First-principles data

formula; space group; theory; result
monoclinic SrMgB2O5; P21/c; r²SCAN; "volume of the conventional unit cell (Z = 4) 405.0 Å³; volume per atom 11.25 Å³"
Li3ScAs2Mo2O14; P-1; GGA-PBE; volume of the conventional unit cell (Z = 1) 272.8 Å³
orthorhombic InGaPSb; Pmc21; LDA; "volume of the conventional unit cell 210.2 Å³; number of atoms in the cell 8"
tetragonal intermetallic Ir5Ag; P4/mmm; r²SCAN; "volume of the conventional unit cell 88.71 Å³; number of formula units Z 1"
zinc blende GaN; -; LDA; volume of the conventional unit cell (8 atoms) 92.04 Å³
Li3Lu2ScTe6; P-31m; LDA; volume of the conventional unit cell (12 atoms) 297.6 Å³
orthorhombic WNbCSi; Pmm2; MS0; volume of the conventional unit cell (4 atoms) 53.93 Å³
Pb2ZrTiO6; Pmm2; GGA-PBE; volume of the conventional unit cell (10 atoms) 144.2 Å³
fcc Ru; -; GGA-PBEsol; volume of the conventional unit cell (4 atoms) 53.56 Å³
tetragonal copper sulfide Cu2S; P43212; PET-OMAD-S (machine-learned potential); "volume of the conventional unit cell 169.3 Å³; number of formula units Z 4"
rhombohedral intermetallic SmYFe17; R3m; GGA-PBE; volume of the conventional unit cell (hexagonal axes, Z = 3) 774.1 Å³
Pa2FeSi3; Imm2; r²SCAN; "volume of the conventional unit cell 218.2 Å³; number of formula units Z 2; volume per atom 18.18 Å³"
Ga3Al2P5; R3m; GGA-PBEsol; "volume of the conventional unit cell (hexagonal axes) 607.9 Å³; number of formula units Z 3; volume per atom 20.26 Å³"
cubic intermetallic TaRe; Pm-3m; r²SCAN; volume of the conventional unit cell (2 atoms) 32.36 Å³
monoclinic intermetallic WNiPd4; C2/c; r²SCAN; volume of the conventional unit cell (24 atoms) 340.6 Å³
monoclinic Cd8Zn2S2Te5Se3; C2; Stillinger-Weber (force field); "volume of the conventional unit cell 1159 Å³; number of formula units Z 2"
orthorhombic intermetallic Y3Rh3Zn; Cmcm; r²SCAN; "volume of the conventional unit cell 567.3 Å³; number of formula units Z 4; volume per atom 20.26 Å³"
Cr2FeCo9; P4/mmm; r²SCAN; volume of the conventional unit cell (12 atoms) 133.1 Å³
La3SbSe2; Immm; r²SCAN; "volume of the conventional unit cell (Z = 2) 369.1 Å³; volume per atom 30.76 Å³"
monoclinic intermetallic Ir3Pt2Ni; C2/m; GGA-PBEsol; "volume of the conventional unit cell 166.1 Å³; number of formula units Z 2"
monoclinic Sn3Si3Ge2; Cm; GGA-PBEsol; "volume of the conventional unit cell 413.5 Å³; number of formula units Z 2"
orthorhombic rubidium selenide Rb2Se3; Cmc21; optB86b-vdW; "volume of the conventional unit cell 653.0 Å³; number of formula units Z 4"
cubic K3OCl; Pm-3m; HSE; volume of the conventional unit cell (Z = 1) 138.0 Å³
monoclinic zinc titanium telluride Zn2TiTe4; Cm; r²SCAN+rVV10; "volume of the conventional unit cell 4263 Å³; number of formula units Z 22"
orthorhombic Tl2AcSbS4; Imma; r²SCAN+rVV10; "volume of the conventional unit cell 894.4 Å³; number of atoms in the cell 32"
orthorhombic zirconium titanium nitride ZrTi2N4; Pnma; HSE; "volume of the conventional unit cell 298.5 Å³; number of formula units Z 4"
orthorhombic indium aluminum phosphide InAl2P3; Imm2; PET-OMAD-S (machine-learned potential); "volume of the conventional unit cell 263.3 Å³; number of atoms in the cell 12"
Li5Pt; P-62m; MACE-MPA-0 (machine-learned potential); "volume of the conventional unit cell (6 atoms) 93.66 Å³; volume per atom 15.61 Å³"
KTiO3; P4mm; PW91; volume of the conventional unit cell (Z = 1) 77.41 Å³
rhombohedral Ba2BiTaO6; -; SevenNet-0+D3(BJ) (machine-learned potential); "volume of the conventional unit cell (hexagonal axes) 478.7 Å³; number of atoms in the cell 30"
tetragonal intermetallic CaHfCd2Sn4; P4/mmm; GGA-PBEsol; "volume of the conventional unit cell 185.8 Å³; number of atoms in the cell 8"
Rb2MoBr2F4; I4/mmm; r²SCAN+U+rVV10; "volume of the conventional unit cell 455.6 Å³; number of formula units Z 2"